Computed values

PBE0 gives the Mg-Y pair (Mg_Hf–Y_Hf) in ordered Hf0.5Zr0.5O2 in Pc (an ordered alloy) (remark: Mg_Hf–Y_Hf can rearrange into a lower defect; the host may rearrange around Mg_Hf(0)) an association energy for (Mg_Hf-Y_Hf)^-1 formed from Mg_Hf^0 + Y_Hf^-1 (energy released on pairing) of 0.92 eV.